DFT results

| formula | symmetry | method | site moments (Y) [μB] | site moments (Mo) [μB] |
|---|---|---|---|---|
| YMoFe11 | Imm2, orthorhombic | r²SCAN | -0.34 | -0.88 |